crystal, space group, method, cell volume [Å³], number of atoms in the cell, volume per atom [Å³]
ScPdGa, #187, BEEF-vdW, 53.72, 3, 17.91